Computed values

At the GGA-PBEsol level, Au3AgIn5 (space group I-4m2, #119) shows a unit cell volume of 407.0 Å³ and a number of atoms in the cell of 18.
At the r²SCAN level, CsCd2GaSe4 (space group I-42m, #121) (remark: doubtful: a reported test of magnetic order or of stability may not show what is said of it) shows a cell volume of 474.7 Å³ and a number of atoms in the cell of 16.
According to r²SCAN, Cd2TiO4 (space group P4322) has a conventional cell volume (28 atoms) of 368.0 Å³.
According to GFN1-xTB (tight binding), W3MoSe8 (space group P-6m2, #187) has a unit cell volume (12 atoms) of 228.5 Å³ and a volume per atom of 19.04 Å³.
According to r²SCAN, Au2CuAg2Sn (space group R3m) has a unit cell volume (hexagonal axes, 18 atoms) of 368.9 Å³ and a volume per atom of 20.49 Å³.
According to SG4, Hf3TiC2N2 (space group P-6m2, #187) has a unit cell volume of 90.55 Å³, a number of formula units Z of 1 and a volume per atom of 11.32 Å³.
According to PET-OMAD-S (machine-learned potential), YSc3Ga3N7 (space group R3m, #160) has a unit cell volume (hexagonal axes) of 455.0 Å³ and a number of formula units Z of 3.
According to GGA-PBEsol, Au6GaAlF12 (space group R-3m, #166) has a cell volume (hexagonal axes) of 836.3 Å³ and a number of atoms in the cell of 60.